First-principles data

| compound | theory | E_bind (molecular adsorption) [eV] | energy barrier for H migration [eV] | binding energy for dissociative chemisorption [eV] | energy of the intact adsorbate relative to the dissociated state [eV] |
|---|---|---|---|---|---|
| CH₃SeH adsorbed on a Ge–Ge dimer of the Ge(100) surface under +1% strain | CCSD(T) embedded in MP2 | 0.817 | 0.104 | 2.47 | 1.66 |